DFT results

rubidium lanthanum oxide RbLaO<sub>2</sub> (space group R-3m, rhombohedral), temperature: 300
functional: r²SCAN
thermal-conductivity-weighted median phonon mean free path at 300 K from r2SCAN BTE calculations: 11.0 nm

Sr2HgUO6 (space group R-3m), temperature: 300
functional: r²SCAN
thermal-conductivity-weighted median phonon mean free path at 300 K from r2SCAN BTE calculations: 43.7 nm

potassium silver magnesium telluride KAgMgTe<sub>2</sub> (space group P3m1, trigonal), temperature: 300
functional: r²SCAN+rVV10
thermal-conductivity-weighted median phonon mean free path at 300 K from r2SCAN BTE calculations: 16.0 nm